First-principles data

## triclinic Ag2HgCl3I [P1, no. 1]
HSE06 hybrid DFT results
theoretical smallest direct gap: 2.565 eV

## PdCr2O6 [Pnnm], at 600 K
r²SCAN+U results
frequency below which heat is carried (50%): 93 cm-1
frequency below which heat is carried (90%): 238 cm-1

## Y6SbTe3S2 [C2/m]
r²SCAN+rVV10 results
elastic constant (C11): 124 GPa
elastic constant (C12): 40.7 GPa
elastic constant (C13): 54.5 GPa
elastic constant (C22): 126 GPa
elastic constant (C23): 55.4 GPa
elastic constant (C33): 115 GPa

## tetragonal La2Zn2SbAsO2 [P4mm, no. 99], (102) face, O termination above Zn and Sb, from the bulk band edges
HSE06 hybrid DFT results
surface electron affinity: 2.87 eV

## tetragonal Al2Sn(BO3)2F2 [I4_1/amd, no. 141]
r2SCAN meta-GGA results
elastic constant (C11): 198 GPa
elastic constant (C12): 37.7 GPa
elastic constant (C13): 42.9 GPa
elastic constant (C33): 80.6 GPa
elastic constant (C44): 42.8 GPa
elastic constant (C66): 30.3 GPa

## rutile tantalum dioxide
r2SCAN meta-GGA results
elastic constant (C11): 369 GPa
elastic constant (C12): 278 GPa
elastic constant (C13): 187 GPa
elastic constant (C33): 430 GPa
elastic constant (C44): 107 GPa
elastic constant (C66): 278 GPa

## cubic Zr3TiO [Pm-3m, no. 221]
r²SCAN+rVV10 results
elongation of the equilibrium shape: 1
flatness of the equilibrium shape: 1
share of the equilibrium shape on its main form of face: 38 %
mean surface energy of the equilibrium shape: 2.004 J/m²
formation energy of a 5 nm particle: -0.903 eV per atom
sphericity of the equilibrium shape: 0.95

## hexagonal CdLaSn [P6_3/mmc, no. 194]
DFT (PBEsol) results
lowest optical phonon at the zone centre (negative if imaginary): 11.12 cm⁻¹

## rhombohedral La2OSeF2 [R-3m, no. 166], (0001) face, F termination above F and La, from the bulk band edges
HSE06 hybrid DFT results
surface ionization energy: 5.41 eV

## orthorhombic ordered Cd0.5Zn0.5S [Pmc2_1, no. 26], (100) face, ZnS termination above CdS, from the bulk band edges
HSE06 hybrid DFT results
surface electron affinity: 4.21 eV

## orthorhombic V5Co [Cmmm, no. 65]
r2SCAN meta-GGA results
field gradient Vzz (Co): 3.64 ×10²¹ V/m²
field gradient's asymmetry (Co): 0.53
quadrupole coupling size (Co): 37.0 MHz
highest NQR line (Co): 7.70 MHz

## orthorhombic Sc6Fe2Zn [Immm, no. 71]
r2SCAN meta-GGA results
plasma frequency: 1.65 eV
rms Fermi velocity: 1.55 ×10⁵ m/s
resistivity times mean free path: 30.8 ×10⁻¹⁶ Ω m²
lowest plasma frequency: 1.37 eV
highest plasma frequency: 2.07 eV
resistivity times mean free path along best axis: 19.7 ×10⁻¹⁶ Ω m²